Simulation summary

compound, space group, method, direct–fundamental bandgap difference ΔE_g in HSE06 with SOC [eV], valley splitting energy at the top of the valence band with the HSE06 hybrid functional [meV], Rashba-like share of the spin pattern at the bottom of the conduction band (HSE06 hybrid functional) [%]
PbCO3, "R3m, No. 160", HSE06 with spin-orbit coupling, 0.05, 10, 48